Ga₂Se₂S (Cm, monoclinic) by HSE06 hybrid DFT → cell volume (Z = 4) 537.5 Å³, volume per atom 26.87 Å³
LaPtAsO₆ (P312, trigonal) by DFT (PBEsol) → unit cell volume (9 atoms) 116.1 Å³
BiAsS3 (P21) by r²SCAN+rVV10 → unit-cell volume (Z = 4) 523.0 Å³
TiNb3C4 (Pm-3m) by DFT (PBEsol) → conventional cell volume (8 atoms) 85.97 Å³
MgZn (Fd3̄m, cubic) by PET-OMat-S (machine-learned potential) → unit cell volume 288.3 Å³, number of formula units Z 8, volume per atom 18.02 Å³
SrSn2 (I41/amd) by DFT (PBEsol) → volume of the conventional unit cell 384.7 Å³, number of atoms in the cell 12, volume per atom 32.06 Å³
Sc2AlN3 (Pmmm) by HSE06 hybrid DFT → unit cell volume (12 atoms) 124.6 Å³
L12 LaPb3 (Pm-3m) by AM05 → unit-cell volume (Z = 1) 119.1 Å³, volume per atom 29.78 Å³
La₂Rh₄SnSb₃ (P4̄m2, tetragonal) by r2SCAN meta-GGA → volume of the unit cell (Z = 1) 217.2 Å³, volume per atom 21.72 Å³
ZnMnHfS₄ (Imma, orthorhombic) by r2SCAN meta-GGA → volume of the unit cell (Z = 4) 567.0 Å³
Sc3Ru2Ga (P4/mmm) by PET-OMat-S (machine-learned potential) → cell volume (Z = 1) 104.6 Å³
BaCu₂RhF₈ (C2/m, monoclinic) by r2SCAN meta-GGA → cell volume V 345.4 Å³, number of atoms in the cell 24, volume per atom 14.39 Å³
AgInCl4 (C2/m) by DFT-LDA → cell volume 278.7 Å³, number of formula units Z 2, volume per atom 23.22 Å³
C10H18Br2N4S2Sn (P-1) by r²SCAN+D3(BJ)-ATM → cell volume 418.6 Å³, number of formula units Z 1
BaPdAs (P6̄m2, hexagonal) by PET-MAD-S 1.6 (machine-learned potential) → cell volume 78.47 Å³, number of formula units Z 1, volume per atom 26.16 Å³
Sr₂VMoO₆ (Fm3̄m, cubic) by r2SCAN meta-GGA (remark: not the ground state; doubtful) → conventional cell volume (Z = 4) 474.4 Å³, volume per atom 11.86 Å³
Ba2La2O5 (P21/c) by SCAN → unit cell volume (18 atoms) 324.4 Å³
LaZnIn5 (P4/mmm) by r2SCAN meta-GGA → unit-cell volume 179.7 Å³, number of atoms in the cell 7
CsFeO2 (C2) by r²SCAN+U → volume of the unit cell 1181 Å³, number of formula units Z 12, volume per atom 24.61 Å³
CdH₂P₂O₇ (C2/c, monoclinic) by r2SCAN meta-GGA → unit cell volume 547.2 Å³, number of atoms in the cell 48, volume per atom 11.40 Å³
TiWSi₂ (Pmn2₁, orthorhombic) by SevenNet-0 (machine-learned potential) → cell volume (Z = 2) 115.4 Å³, volume per atom 14.42 Å³
Ta₂CoCu (I4/mmm, tetragonal) by HSE12 → cell volume (16 atoms) 231.2 Å³
W₃TaS₂Se₆ (P3m1, trigonal) by GFN1-xTB (tight binding) → unit-cell volume (Z = 1) 218.4 Å³, volume per atom 18.20 Å³
In₃PAsSb (Imm2, orthorhombic) by DFT (PBE) → cell volume (Z = 2) 368.2 Å³